We ran r2SCAN+rVV10 on the cobalt telluride Co2Te in Cmcm, orthorhombic and found that its logarithmic volume derivative of the magnetic moment is 0.29 and its inverse volume compressibility is 37.8 GPa.
When the yttrium palladium selenide Y7Pd2Se2 in Imm2, orthorhombic is calculated with r2SCAN meta-GGA, the logarithmic volume derivative of the magnetic moment is 0.46 and the inverse volume compressibility is 64.2 GPa.
We ran r2SCAN meta-GGA on the scandium cobalt boride Sc2Co6B in I4/mmm, tetragonal and found that its logarithmic volume derivative of the magnetic moment is 2.01 and its inverse volume compressibility is 154 GPa.
When YTiIr2 intermetallic in Fm-3m, cubic is calculated with r2SCAN meta-GGA, the logarithmic volume derivative of the magnetic moment is 9.91 and the inverse volume compressibility is 169 GPa.
We ran r2SCAN meta-GGA on VMoPt4 intermetallic in Pmmm, orthorhombic and found that its logarithmic volume derivative of the magnetic moment is 3.62 and its inverse volume compressibility is 268 GPa.
When the vanadium gallium tin carbide V4GaSnC2 in P-6m2, hexagonal is calculated with r2SCAN meta-GGA, the logarithmic volume derivative of the magnetic moment is 26.4 and the inverse volume compressibility is 164 GPa.
When Fe7Pt intermetallic in Im-3m, cubic is calculated with r2SCAN meta-GGA, the logarithmic volume derivative of the magnetic moment is 0.40 and the inverse volume compressibility is 194 GPa.
We ran r2SCAN meta-GGA on MnNi4Zn3 intermetallic in R-3m, rhombohedral and found that its logarithmic volume derivative of the magnetic moment is 0.57 and its inverse volume compressibility is 163 GPa.
When Zr5Co4 intermetallic in C2/m, monoclinic is calculated with r2SCAN meta-GGA, the logarithmic volume derivative of the magnetic moment is 29.2 and the inverse volume compressibility is 127 GPa.
When YMn6Sn6 intermetallic in P6/mmm, hexagonal is calculated with r2SCAN meta-GGA, the logarithmic volume derivative of the magnetic moment is 0.75 and the inverse volume compressibility is 57.1 GPa.
When the calcium silicide Ca3Si2 in P4/mbm, tetragonal is calculated with r2SCAN meta-GGA, the logarithmic volume derivative of the magnetic moment is 0.29 and the inverse volume compressibility is 44.2 GPa.
We ran r2SCAN+U on the strontium iron rhenium oxide Sr2FeReO6 in C2/m, monoclinic and found that its logarithmic volume derivative of the magnetic moment is -0.36 and its inverse volume compressibility is 143 GPa.
When TaFe4Al3 intermetallic in P4/mmm, tetragonal is calculated with r2SCAN meta-GGA, the logarithmic volume derivative of the magnetic moment is 2.06 and the inverse volume compressibility is 151 GPa.
When the manganese gallium nitride Mn6Ga2N in P4/mmm, tetragonal is calculated with r2SCAN meta-GGA, the logarithmic volume derivative of the magnetic moment is 0.72 and the inverse volume compressibility is 85.1 GPa.
When Fe2CoAl8 intermetallic in C2/m, monoclinic is calculated with r2SCAN meta-GGA, the logarithmic volume derivative of the magnetic moment is 4.00 and the inverse volume compressibility is 108 GPa.
When EuGe3 in P63/mmc is calculated with r2SCAN meta-GGA, the logarithmic volume derivative of the magnetic moment is 0.03 and the inverse volume compressibility is 48.4 GPa.
When the calcium indium oxide Ca3InO in P63/mmc, hexagonal is calculated with r2SCAN meta-GGA, the logarithmic volume derivative of the magnetic moment is 0.38 and the inverse volume compressibility is 43.5 GPa.
We ran r2SCAN meta-GGA on NiCu2 in C2/m and found that its logarithmic volume derivative of the magnetic moment is 3.38 and its inverse volume compressibility is 181 GPa.
When La4RhGa3 intermetallic in Pmm2, orthorhombic is calculated with r2SCAN meta-GGA, the logarithmic volume derivative of the magnetic moment is 1.34 and the inverse volume compressibility is 56.3 GPa.
We ran r2SCAN meta-GGA on the scandium manganese germanide ScMnGe in P-62m, hexagonal and found that its logarithmic volume derivative of the magnetic moment is 0.75 and its inverse volume compressibility is 92.1 GPa.
When Ba6AsS4 in Cmcm, orthorhombic is calculated with r2SCAN+rVV10, the logarithmic volume derivative of the magnetic moment is 0.89 and the inverse volume compressibility is 36.5 GPa.
When the titanium tin oxide Ti6Sn2O in I4/mmm, tetragonal is calculated with r2SCAN meta-GGA, the logarithmic volume derivative of the magnetic moment is 2.72 and the inverse volume compressibility is 127 GPa.
When Nb3WSe8 in Cm is calculated with r2SCAN+rVV10, the logarithmic volume derivative of the magnetic moment is 1.83 and the inverse volume compressibility is 36.8 GPa.
We ran r2SCAN meta-GGA on Hf3Fe2Zn3 in P-62m and found that its logarithmic volume derivative of the magnetic moment is 1.65 and its inverse volume compressibility is 117 GPa.
When Na5CoO2S in P4/mmm, tetragonal is calculated with r2SCAN meta-GGA, the logarithmic volume derivative of the magnetic moment is 0.10 and the inverse volume compressibility is 40.0 GPa.
We ran r2SCAN meta-GGA on CoIr5 intermetallic in C2/m, monoclinic and found that its logarithmic volume derivative of the magnetic moment is 1.28 and its inverse volume compressibility is 334 GPa.
We ran r2SCAN meta-GGA on the scandium vanadium carbide Sc3VC3 in Cmcm, orthorhombic and found that its logarithmic volume derivative of the magnetic moment is 1.44 and its inverse volume compressibility is 138 GPa.
When NiIrPt6 intermetallic in I4/mmm, tetragonal is calculated with r2SCAN meta-GGA, the logarithmic volume derivative of the magnetic moment is 1.48 and the inverse volume compressibility is 270 GPa.
When CoRuIr3 intermetallic in C2/m, monoclinic is calculated with r2SCAN meta-GGA, the logarithmic volume derivative of the magnetic moment is 1.31 and the inverse volume compressibility is 323 GPa.
We ran r2SCAN meta-GGA on the lanthanum cobalt silver carbide La2CoAgC in P4/mmm, tetragonal and found that its logarithmic volume derivative of the magnetic moment is 2.98 and its inverse volume compressibility is 83.0 GPa.
We ran r2SCAN meta-GGA on Co2Al intermetallic in Cmcm, orthorhombic and found that its logarithmic volume derivative of the magnetic moment is 0.92 and its inverse volume compressibility is 173 GPa.
We ran r2SCAN meta-GGA on FeRhPtZn intermetallic in F-43m, cubic and found that its logarithmic volume derivative of the magnetic moment is 0.42 and its inverse volume compressibility is 208 GPa.